Task: estimate the r²SCAN+U result for monoclinic CaNiF<sub>5</sub> (P2<sub>1</sub>/c).
Answer: energy separation to the next valence band of the same spin 0.00 eV

Task: estimate the r2SCAN meta-GGA result for triclinic CuSn(SO<sub>4</sub>)<sub>2</sub> (P-1).
Answer: energy separation to the next valence band of the same spin 0.44 eV

Task: estimate the r2SCAN meta-GGA result for scheelite-type KRuO<sub>4</sub>.
Answer: energy separation to the next valence band of the same spin 2.33 eV

Task: estimate the r²SCAN+rVV10 result for orthorhombic NaCuPuTe<sub>3</sub> (Cmcm).
Answer: energy separation to the next valence band of the same spin 0.02 eV

Q: What does r2SCAN meta-GGA give for Li2AgCaF8 (C2/m)?
A: The energy separation to the next valence band of the same spin is 0.00 eV.

Task: estimate the r²SCAN+U result for trigonal Ba<sub>2</sub>Co<sub>2</sub>F<sub>11</sub> (P3<sub>2</sub>).
Answer: energy separation to the next valence band of the same spin 0.00 eV and separation of the valence-band edges of the two spin channels 0.15 eV

Q: What does r²SCAN+U give for tetragonal MnPtHfO<sub>6</sub> (P4<sub>2</sub>nm)?
A: The energy separation to the next valence band of the same spin is 0.00 eV.

Q: What does r²SCAN+U+rVV10 give for rhombohedral CsBiMn<sub>2</sub>Br<sub>8</sub> (R32)?
A: The energy separation to the next valence band of the same spin is 0.00 eV.

Q: What does r2SCAN meta-GGA give for orthorhombic Ca<sub>3</sub>Cu<sub>2</sub>O<sub>5</sub> (Immm)?
A: The energy separation to the next valence band of the same spin is 0.00 eV.

Q: What does r²SCAN+rVV10 give for monoclinic Na<sub>3</sub>Sc<sub>2</sub>PuTe<sub>6</sub> (C2/m)?
A: The energy separation to the next valence band of the same spin is 0.12 eV.

Q: What does r2SCAN meta-GGA give for tetragonal AgPd<sub>2</sub>F<sub>6</sub> (P4<sub>2</sub>/mnm)?
A: The energy separation to the next valence band of the same spin is 0.00 eV.

Task: estimate the r²SCAN+U result for monoclinic CuFeV<sub>2</sub>O<sub>7</sub> (C2).
Answer: energy separation to the next valence band of the same spin 0.06 eV

Task: estimate the r2SCAN meta-GGA result for LaCm3O4Cl4 (Amm2).
Answer: energy separation to the next valence band of the same spin 0.04 eV

Q: What does r2SCAN meta-GGA give for Sr2ZnRuO5 (Cmc21)?
A: The energy separation to the next valence band of the same spin is 0.00 eV.

Task: estimate the r²SCAN+U result for 6H-B phase of Ba<sub>3</sub>NiSb<sub>2</sub>O<sub>9</sub>.
Answer: energy separation to the next valence band of the same spin 0.00 eV

Task: estimate the r2SCAN meta-GGA result for monoclinic LiOsO<sub>2</sub>F<sub>2</sub> (P2<sub>1</sub>/c).
Answer: energy separation to the next valence band of the same spin 0.00 eV

Q: What does r²SCAN+U give for rhombohedral La<sub>2</sub>MgMnO<sub>6</sub> (R-3)?
A: The energy separation to the next valence band of the same spin is 0.05 eV.

Q: What does r²SCAN+rVV10 give for orthorhombic FrZnCmSe<sub>3</sub> (Cmcm)?
A: The energy separation to the next valence band of the same spin is 0.00 eV.

Task: estimate the r²SCAN+rVV10 result for Nb3Cl8 (R-3m).
Answer: energy separation to the next valence band of the same spin 0.92 eV

Q: What does r²SCAN+U give for Ba3La2Cr2Ti3O15 (Cmmm)?
A: The energy separation to the next valence band of the same spin is 0.00 eV.

Q: What does r²SCAN+U+rVV10 give for rhombohedral FeBr<sub>3</sub> (R-3)?
A: The energy separation to the next valence band of the same spin is 0.00 eV.

Q: What does r²SCAN+rVV10 give for hexagonal GdTmH<sub>2</sub>Cl<sub>4</sub> (P-6m2)?
A: The energy separation to the next valence band of the same spin is 0.22 eV.

Task: estimate the r²SCAN+rVV10 result for tetragonal CsLiMnSe<sub>2</sub> (I-4m2).
Answer: energy separation to the next valence band of the same spin 0.46 eV

Task: estimate the r²SCAN+rVV10 result for monoclinic RbAgRuBr<sub>6</sub> (C2).
Answer: energy separation to the next valence band of the same spin 0.11 eV

Task: estimate the r2SCAN meta-GGA result for orthorhombic NaCuPaS<sub>3</sub> (Cmcm).
Answer: energy separation to the next valence band of the same spin 0.00 eV

Task: estimate the r2SCAN meta-GGA result for tetragonal CuCmOS (P4/nmm).
Answer: energy separation to the next valence band of the same spin 0.00 eV

Task: estimate the r²SCAN+rVV10 result for monoclinic K<sub>3</sub>PaBr<sub>6</sub> (P2<sub>1</sub>/c).
Answer: energy separation to the next valence band of the same spin 0.00 eV

Q: What does r2SCAN meta-GGA give for K2NaAgF6 (Fm-3m)?
A: The energy separation to the next valence band of the same spin is 0.00 eV.

Task: estimate the r2SCAN meta-GGA result for hexagonal GdHPo (P-6m2).
Answer: energy separation to the next valence band of the same spin 0.00 eV

Q: What does r²SCAN+U give for monoclinic Li<sub>2</sub>CoCrO<sub>4</sub> (P2/m)?
A: The energy separation to the next valence band of the same spin is 0.03 eV.

Q: What does r²SCAN+rVV10 give for rhombohedral PuHICl (R3m)?
A: The energy separation to the next valence band of the same spin is 0.00 eV.

Q: What does r²SCAN+U+rVV10 give for tetragonal Cs<sub>3</sub>MnCl<sub>6</sub> (I4/mmm)?
A: The energy separation to the next valence band of the same spin is 0.32 eV.